Simulation summary

At the r²SCAN level, AgZr15O32 [P1] shows a total spin moment of 0.00 μB per formula unit.
According to r²SCAN, KV2I6 [P-31m] (remark: the magnetic order is undecided) has a magnetic moment of 5.00 μB per formula unit.
At the r²SCAN+rVV10 level, CsSbBr6 [F-43m] shows a net moment of 0.00 μB/formula unit.
According to r²SCAN+rVV10, La5In2Te2 [Cmce] has a net moment of 2.80 μB/formula unit.
According to r²SCAN, TiVRh2 [Amm2] has a net moment of 0.00 μB/formula unit.
According to r²SCAN+rVV10, Sr3SnSe3S [R3m] has a magnetic moment per formula unit of 0.00 μB.
At the r²SCAN+rVV10 level, RbOCN [Pbcm] shows a magnetic moment per formula unit of 0.00 μB.
At the GGA-PBEsol level, HfNb4Sb4 [I4/m] shows a magnetic moment of 0.00 μB/formula unit.
According to r²SCAN, CdIn2GeN4 [Cmc21] has a magnetic moment of 0.00 μB per formula unit.
According to r²SCAN, CuSb2 [Pa-3] has a magnetic moment of 0.00 μB per formula unit.
At the r²SCAN level, Sc4ZrNb5InC8 [P2/m] shows a net moment per formula unit of 0.00 μB.
At the r²SCAN+D4 level, Ga2Se5 [C2/m] shows a total spin moment of 0.00 μB/formula unit.
According to r²SCAN, PdRhSe2S2 [Pca21] has a net magnetisation per formula unit of 0.00 μ_B.
According to r²SCAN+rVV10, B2 CoFe has a magnetic moment of 4.81 μB/formula unit.
According to r²SCAN+rVV10, Bi3Sb2Cl15 [Cc] has a total magnetic moment of 0.00 μB/formula unit.
At the GGA-PBEsol level, TaNiB2 [Pnma] shows a magnetic moment per formula unit of 0.00 μB.